[r²SCAN+rVV10] rhombohedral TlLaI (R-3m, no. 166): mean Tl Bader volume = 32.8 Å³, mean La Bader volume = 25.0 Å³, mean I Bader volume = 52.1 Å³
[r2SCAN] tetragonal Mg2Co5SnB2 (P4/mbm, no. 127): density of states at the Fermi level = 0.28 per eV per atom